Simulation summary

Compound  Symmetry  Functional  Volume-normalized absorption cross section of a small nanosphere in water (400–700 nm) [μm²/μm³]  Volume-normalized absorption cross section of a small nanosphere in water (700–1350 nm) [μm²/μm³]
Zn$_{3}$Pd$_{8}$P$_{2}$  No. 65  r2SCAN meta-GGA  19  4.5
Au$_{3}$Ni$_{2}$Ti$_{3}$  No. 189  r2SCAN meta-GGA  12  4.3
AuCuPd$_{4}$  No. 123  r2SCAN meta-GGA  19  3.9
Pd$_{3}$RhTi$_{4}$  No. 123  r2SCAN meta-GGA  16  5.1